DFT results

r2SCAN predicts that YCoTe (F-43m) has a conventional cell volume of 246.0 Å³, a number of atoms in the cell of 12 and a volume per atom of 20.50 Å³.
PBE predicts that tetragonal TiNi15Al4 (P4/mmm) has a conventional cell volume (Z = 1) of 226.4 Å³.
r2SCAN gives tetragonal Be2SnSiP4 (I-4) a conventional cell volume (16 atoms) of 291.8 Å³.
r2SCAN+rVV10 predicts that hexagonal actinium trihydride (AcH3) (P63/m) has a conventional cell volume of 142.2 Å³ and a number of formula units Z of 2.